r2SCAN meta-GGA gives LiCaOCl [P6₃mc, hexagonal] a field gradient Vzz (Li) of -0.38 ×10²¹ V/m², a field gradient's asymmetry (Li) of 0.00, a quadrupole coupling size (Li) of 0.366 MHz, a highest NQR line (Li) of 0.183 MHz, a field gradient Vzz (Ca) of 6.16 ×10²¹ V/m² and a field gradient's asymmetry (Ca) of 0.00.
r2SCAN meta-GGA gives Ge3Se4 [C2/m] a magnetic moment of 0.0 μB/atom.
HSE06 with spin–orbit coupling gives holes in the valence band of KMgCl₃ [P4/mbm, tetragonal] a Seebeck coefficient at 300 K (doping 1e+18 per cm³) of 655 μV/K, a Seebeck coefficient at 300 K (doping 1e+19 per cm³) of 458 μV/K, a Seebeck coefficient at 300 K (doping 1e+20 per cm³) of 268 μV/K and a Seebeck coefficient at 300 K (doping 1e+21 per cm³) of 106 μV/K.
r2SCAN meta-GGA gives HfTiSi₂O₈ [I4̄m2, tetragonal] (at 300 K) a lattice thermal conductivity within one 100 nm grain (a) of 7.1 W/(m K), a lattice thermal conductivity within one 100 nm grain (b) of 7.1 W/(m K) and a lattice thermal conductivity within one 100 nm grain (c) of 6.9 W/(m K).
r2SCAN meta-GGA gives SrMgCu₂Si₂ [P3̄m1, trigonal] a volume of 18 Å³/atom.
r2SCAN meta-GGA gives a Nb₃GaC(010) slab [Cmcm, orthorhombic] (Ga-terminated, with 2 Nb beneath) a surface energy of 2.5 J/m2.
r2SCAN meta-GGA predicts that ZrCu₄Al₈ [I4/mmm, tetragonal] has an elastic constant (C11) of 213 GPa, an elastic constant (C12) of 94.3 GPa, an elastic constant (C13) of 70.6 GPa, an elastic constant (C33) of 229 GPa, an elastic constant (C44) of 60.8 GPa and an elastic constant (C66) of 91.5 GPa.
r2SCAN+U predicts that Co₂Fe₃P₆TeO₂₄ [P1, triclinic] has a magnetisation of 0.053 T.
r2SCAN meta-GGA predicts that Ti4AsN2 [Cmcm] has a mean Bader charge (Ti) of 1.39 e, a mean Bader charge (As) of -1.73 e and a mean Bader charge (N) of -1.91 e.
r2SCAN meta-GGA gives La3Y2Mg [P4/mmm] an interband ε2 (3 eV) of 9.6 and an interband ε2 (5 eV) of 3.3.
r2SCAN+rVV10 predicts that melt-quenched amorphous Ta₀.₆₇Ga₀.₁₉Ba₀.₁₄O₂.₁ (remark: a learned potential made the glass) has a mean Born charge (Ba) of 2.92 e, a mean Born charge (Ga) of 3.32 e, a mean Born charge (O) of -2.30 e and a mean Born charge (Ta) of 5.68 e.
HSE06 hybrid DFT predicts that Rb₂Mg₂InBr₇ [I4/mmm, tetragonal] has a computed least direct gap of 4.83 eV and a computed band gap with spin-orbit coupling of 4.34 eV.
r2SCAN meta-GGA gives Ru₂NbSi [P4/mmm, tetragonal] a field gradient Vzz (Ru) of -0.92 ×10²¹ V/m², a field gradient's asymmetry (Ru) of 0.00, a quadrupole coupling size (Ru) of 10.3 MHz, a highest NQR line (Ru) of 3.08 MHz, a field gradient Vzz (Nb) of 6.62 ×10²¹ V/m² and a field gradient's asymmetry (Nb) of 0.00.
DFT (PBEsol) predicts that Sc₂TiAl [Fm3̄m, cubic] has an elastic constant C12 of 70.30 GPa, an elastic constant C44 of 66.88 GPa, a largest spin moment on one atom of 1.602 μB and a Poisson's ratio (Hill average) of 0.305.
r2SCAN+rVV10 gives Pm-3m PbTiO3(100) on F-43m BN(100) a work of separation of 2.92 J/m², a shortest distance across of 1.37 Å and an interface dipole of -0.77 eV.
r2SCAN meta-GGA predicts that olivine Mn₂GeS₄ (at 300 K) has a median free path (heat carriers) of 35 nm, a median speed (heat carriers) of 2.7 km/s and a median lifetime (heat carriers) of 11 ps.
r2SCAN meta-GGA gives Sr₂BiVO₆ [Cmc2₁, orthorhombic] a static dielectric constant of 12.
r2SCAN shifted to the HSE06 gap predicts that SrBiF5 [Pbcm] has a refractive index at long wavelengths of 1.63, an electronic permittivity of 2.65, a refractive index at 589 nm of 1.64, a birefringence at long wavelengths of 0.034, a birefringence at 589 nm of 0.036 and a Abbe number of 53.
PET-MAD-S 1.6+D3(BJ) (machine-learned potential) predicts that HgZn₃S₃Te [R3m, rhombohedral] has a volume of 23 Å³/atom.
r2SCAN meta-GGA gives Sc₃RuPd₂Ga₃ [P6̄2m, hexagonal] a permittivity at 633 nm (ε1) of 6.3 and a permittivity at 633 nm (ε2) of 16.
r2SCAN+rVV10 predicts that Tl₆MnNbS₈ [P4̄3m, cubic] has an other spins edge below the valence band top of 1.52 eV and an other spins edge above the conduction band bottom of 0.75 eV.
r2SCAN meta-GGA predicts that CsZn₂(BO₃)Cl₂ [R32, rhombohedral] has a mean phonon frequency (Cs) of 52 cm-1, a mean phonon frequency (Zn) of 184 cm-1, a mean phonon frequency (B) of 901 cm-1, a mean phonon frequency (O) of 509 cm-1 and a mean phonon frequency (Cl) of 139 cm-1.
r2SCAN meta-GGA gives Hf₂Zr₂C₃O [R3̄m, rhombohedral] an elastic constant (C11) of 455 GPa, an elastic constant (C12) of 109 GPa, an elastic constant (C13) of 125 GPa, an elastic constant (C33) of 404 GPa, an elastic constant (C44) of 153 GPa and an elastic constant (C14) of -9.5 GPa.
r2SCAN meta-GGA gives YSc₂Ga₂ [P4/mbm, tetragonal] a magnetic moment of 0.0 μB/atom.
HSE06 with r2SCAN's spin-orbit shift gives 1L-Ca(OH)₂/1L-HfS₂ a computed lower sheet's gap of 2.01 eV and a computed upper sheet's gap of 5.13 eV.
r2SCAN meta-GGA gives Nb₂VTe₄ [C2/m, monoclinic] a shear modulus of 42 GPa and a Young's modulus of 103 GPa.
r2SCAN meta-GGA predicts that Ag₈SiS₆ [Pmn2₁, orthorhombic] has an electron density of states mass of 0.18 m_e, an effective density of conduction states at 300 K of 1.9e+18 per cm³, a distance to the next conduction band of 1.64 eV, a hole mass of 1.7 m_e, a hole density of states mass of 3.2 m_e and an effective density of valence states at 300 K of 1.4e+20 per cm³.
r2SCAN+rVV10 with HSE06 band edges gives 1L-W₀.₂₅Mo₀.₇₅Se₂/1L-ZrNBr (remark: this method failed a lab check: barrier for holes) a hole barrier from the lower sheet into the upper of -1.509 eV.
DFT-LDA gives a (001) surface slab of WNiSi (about 10 Å thick (on the ordered crystal's own axes), with Co for the outermost W) (remark: doubtful) a work function of 4.8 eV.
r2SCAN meta-GGA predicts that Ni₈Al₂Sb [C2/m, monoclinic] has a volume of 12 Å³/atom.
r2SCAN meta-GGA gives L21 LuCu₂In a resistivity at 300 K of 14 μΩ cm.
r2SCAN meta-GGA gives Mg₂Cd₂CoCu₃ [P4/mmm, tetragonal] (2 + 2 superlattice) (remark: doubtful) a shear modulus (Hill average) of 41.93 GPa, a Young's modulus (Hill average) of 107.9 GPa, an elastic constant C11 of 162.7 GPa, an elastic constant C12 of 19.43 GPa, an elastic constant C13 of 71.91 GPa and an elastic constant C33 of 108.3 GPa.